Calculated properties

NiMnTe4 (P2/m) / r²SCAN + spin-orbit coupling / magnetocrystalline anisotropy energy per unit volume 1.40 MJ/m³ / E_MAE 1.3 meV per magnetic atom / anisotropy field B_a 13 T / magnetic hardness parameter 4.96 / BH_max limit 14 kJ/m³ / net spin magnetization 0.27 T
La2Ti2O7 (P21), Ti on La's site, site 2a at 0.35 0.54 0.89 / r²SCAN with HSE06 band edges (remark: further charges may be stable) / number of unpaired spins in charge state +1 0.00 / number of unpaired spins in charge state 0 1
Ra2SrPoO6 (R-3) / DFT-r2SCAN / m_h* (ab plane) 4.3 m_0 / m*_h,∥c 3.8 m_0
tetragonal Sc3Pt4Zn (P4/mmm) / DFT-r2SCAN / unscreened Drude plasma frequency ħω_p 5.62 eV / minimum unscreened plasma energy over polarizations 2.80 eV / lowest plasmon energy 12.31 eV / quasi-static Q_LSPR (−ε_1/ε_2) at 633 nm 0.14 / solar absorptance of an opaque sample 41 % / luminous transmittance T_lum for a 10 nm thin film 36 %
orthorhombic RaCdF4 (Cmc21) / DFT-r2SCAN / average Bader volume of Ra 28.4 Å^3 / average Bader volume of Cd 14.6 Å^3 / average Bader volume of F 16.0 Å^3
rhombohedral K3MnCrO8 (R3m) / DFT-r2SCAN / electron DOS effective mass 32 m_0 / effective conduction band density of states (300 K) 4.6e+21 per cm³ / spacing of the two lowest CBs 0.00 eV / m_h* 3.7 m_0 / m_dh* 5.7 m_0 / VB effective density of states at 300 K 3.4e+20 per cm³
orthorhombic CoAsO4 (Imma) / PET-OMat-S (machine-learned potential) / bulk modulus B_0 108 GPa
BiSbO2Se (Cmmm) / DFT-PBEsol / atomic volume 17 Å³/atom
Ba3CdO4 (Cmmm) / DFT-PBEsol / atomic volume 19 Å³/atom
AgMg2AlTe4 (I-42m), electrons / HSE06 + spin-orbit coupling / peak thermoelectric power factor per relaxation time at 300 K for a thermopower magnitude of 100 μV/K or more 1.6 ×10¹⁰ W/(m K² s) / peak thermoelectric power factor per relaxation time at 600 K for a thermopower magnitude of 100 μV/K or more 25 ×10¹⁰ W/(m K² s)
monoclinic Li2Nb4O11 (C2/m) / DFT-HSE06 / computed 1L band gap 4.12 eV
ZnHfN2 (P3m1) / DFT-r2SCAN / lattice thermal conductivity along the most conductive direction at 300 K (BTE, r2SCAN) 9.47 W/(m·K)